* MoP in P-6m2, +1.2% shear strain between [11-20] and [0001]: HSE06 lowest optical phonon at the zone centre (negative if imaginary) 409.9 cm⁻¹
* HgInAlSe4 in No. 82: r2SCAN+rVV10 electron density of states mass 0.16 m_e, effective density of conduction states at 300 K 1.7e+18 per cm³, distance to the next conduction band 2.33 eV, hole mass 0.78 m_e, hole density of states mass 1.4 m_e, effective density of valence states at 300 K 4.1e+19 per cm³